## HfZr2TiSe8 (Amm2, #38)
DFT (PBE) results
unit-cell volume: 711.3 Å³
number of formula units Z: 2
volume per atom: 29.64 Å³